r2SCAN+U+rVV10 gives monoclinic cobalt dioxide (CoO₂) in #12 (evaluated at temperature T = 600 K) a median speed (heat carriers along the best direction) of 4.8 km/s and a median lifetime (heat carriers along the best direction) of 6.1 ps. r2SCAN+U gives orthorhombic ordered W₀.₅Mo₀.₅O₂ in #65 (evaluated at temperature T = 600 K) a median speed (heat carriers along the worst direction) of 2.4 km/s and a median lifetime (heat carriers along the worst direction) of 8.2 ps. r2SCAN+U predicts that rhombohedral BaNi₂(PO₄)₂ in #148 (evaluated at temperature T = 300 K) has a median speed (heat carriers along the worst direction) of 1.9 km/s and a median lifetime (heat carriers along the worst direction) of 14 ps. DFT (r2SCAN) gives orthorhombic europium(II) metaborate (EuB₂O₄) in #60 (evaluated at temperature T = 300 K) a median speed (heat carriers along the best direction) of 4.6 km/s and a median lifetime (heat carriers along the best direction) of 1.1 ps. r2SCAN+rVV10 gives orthorhombic PbHfS₃ in #62 (evaluated at temperature T = 300 K) a median speed (heat carriers along the worst direction) of 1.0 km/s and a median lifetime (heat carriers along the worst direction) of 26 ps. DFT (r2SCAN) predicts that Al4B6O15 in R3 (at 600 K) has a median speed (heat carriers along the best direction) of 4.0 km/s and a median lifetime (heat carriers along the best direction) of 5.0 ps. DFT (r2SCAN) gives rhombohedral BaAgB₉O₁₅ in #161 (evaluated at temperature T = 300 K) a median speed (heat carriers along the best direction) of 2.6 km/s. r2SCAN+rVV10 gives orthorhombic gallium(III) telluride (Ga₂Te₃) in #44 (evaluated at temperature T = 300 K) a median speed (heat carriers along the best direction) of 1.4 km/s and a median lifetime (heat carriers along the best direction) of 14 ps.